DFT results

r2SCAN+U predicts that a (001)-oriented surface of V₃UO₁₀ (P1̄) (O termination above O) has a surface energy σ of 0.28 J/m².
r2SCAN meta-GGA predicts that a (101̄0)-oriented surface of VCo (P6₃/mmc) (8.1 Å thick) (remark: doubtful) has a surface energy σ of 2.83 J/m².
r2SCAN meta-GGA gives a (101̄)-oriented surface of Sn₂Ba₅O₉ (C2) (remark: perhaps lowered by a distortion) a surface energy σ of 0.67 J/m².
r2SCAN meta-GGA gives a (1̄11)-oriented surface of Ag₂₃PbCdO₃₂P₇ (P1) a surface energy σ of 0.47 J/m².